Task: estimate the DFT (r2SCAN) result for In2Al2N3As [Pmm2, no. 25].
Answer: cell volume 122.7 Å³ and number of formula units Z 1